Calculated properties

tetragonal V2Al (I4/mmm, No. 139)
functional: r2SCAN+SOC
unit-cell volume (Z = 2): 84.10 Å³

monoclinic MoCrSi2 (P21, No. 4)
functional: vdW-DF
cell volume (Z = 2): 111.4 Å³
volume per atom: 13.92 Å³